Q: What does DFT (r2SCAN) give for the (110) facet of BaCuSn [#12] (d_slab = 8.3 Å) (remark: doubtful: this method may have relaxed the cell to another structure than the given one)?
A: The specific surface energy is 0.80 J m-2.

Q: What does rev-vdW-DF2 give for PbSi3Ge4 [R3m] (-2.25% biaxial strain in the (0001) plane, other dimensions held)?
A: The calculated band gap is 0.00 eV.

Task: estimate the PET-OMat-S+D3(BJ) (machine-learned potential) result for In3Al2P2As3 [#160] ((0001) in-plane biaxial strain of +0.5%).
Answer: min. optical phonon freq. at Γ (imag. as negative) 34.33 cm-1

Task: estimate the r2SCAN+rVV10 result for La2YP3 [#139].
Answer: mean Bader atomic volume of lanthanum 21.7 Å3, mean Bader atomic volume of yttrium 16.2 Å3 and mean Bader atomic volume of phosphorus 32.4 Å3

Q: What does r2SCAN+rVV10 give for La5GaSe8 [#82]?
A: The electron effective mass in the ab plane is 0.75 mₑ and the electron effective mass along [001] is 1.0 mₑ.

Q: What does DFT (r2SCAN) give for U2Ti3Si4 [P21/c]?
A: The DOS at the Fermi level is 0.81 per eV per atom.

Task: estimate the PET-OMat-S (machine-learned potential) result for Hg2PbGeP4 [#82].
Answer: K0 56 GPa

Task: estimate the DFT (PBEsol) result for CaLa2C [P-3m1].
Answer: shear modulus μ 12 GPa and Young's modulus E 32 GPa

Task: estimate the r2SCAN with HSE06 band edges result for substitutional barium in Ge (remark: further charges may be stable).
Answer: number of singly occupied orbitals in the 0 charge state 0.00, number of singly occupied orbitals in the -1 charge state 1 and number of singly occupied orbitals in the -2 charge state 0.00

Task: estimate the r2SCAN+U+rVV10 result for RbPbCoCl5 [#15].
Answer: E_hull 69 meV/atom, mass per unit volume 3.53 g/cc and formation enthalpy with spin-orbit coupling -1.394 eV/atom

Task: estimate the r2SCAN+U result for CuMnOsO6 [#163].
Answer: V/N 10.2 A^3/atom

Q: What does DFT (r2SCAN) give for Sr2GaTaO6 [#87] (at T = 300 K)?
A: The median velocity of the phonons responsible for heat conduction is 2.9 km s⁻¹.